Calculations on CsSnI3 (caesium tin iodide) (I4/mcm, no. 140) with r2SCAN yield a unit cell volume of 950.6 Å³ and a number of formula units Z of 4.